Simulation summary

| crystal | space group | case | theory | remark | result |
|---|---|---|---|---|---|
| MnTlLiI<sub>4</sub> | I-4 | - | r2SCAN+U+rVV10 | - | largest spin moment within a sphere 4.56 μB |
| Sr6TiO8 | Fm-3m | - | r2SCAN | - | elastic constant (C11) 187 GPa; elastic constant (C12) 52.8 GPa; elastic constant (C44) 57.4 GPa |
| Ca<sub>2</sub>NBr | R-3m | (10-14)-oriented surface, Ca termination above NBr | r2SCAN | - | surface energy 0.50 J/m² |
| Al<sub>2</sub>Cu<sub>2</sub>SeTe<sub>3</sub> | C2 | - | SG4 | - | formation energy -0.31 eV per atom |
| WNa<sub>3</sub>KO<sub>5</sub> | C2/m | n-type conduction | r2SCAN + spin-orbit coupling | The electrons are so heavy that they may hop rather than move in bands, which the calculation assumes | Seebeck coefficient at 600 K (doping 1e+18 per cm³) -799 μV/K; Seebeck coefficient at 600 K (doping 1e+19 per cm³) -600 μV/K; Seebeck coefficient at 600 K (doping 1e+20 per cm³) -402 μV/K; Seebeck coefficient at 600 K (doping 1e+21 per cm³) -201 μV/K |
| ZrFe4B2 | P42/mnm | - | r2SCAN | - | colour CIELAB (L*) 79; colour CIELAB (a*) 0.00; colour CIELAB (b*) 5; colour CIELAB (C*) 5 |
| Al<sub>3</sub>RuZr<sub>2</sub> | R-3m | recoil-free γ-ray resonance absorption by ruthenium-99 | r2SCAN | - | isomer shift against Ru metal (Ru) -0.19 mm/s; quadrupole coupling (Ru) 0.34 mm/s; field gradient Vzz (Ru) 4.42 ×10²¹ V/m²; field gradient's asymmetry (Ru) 0.00 |
| Li2CaIn | Fm-3m | - | r2SCAN | - | states at the Fermi level 0.65 per eV per atom |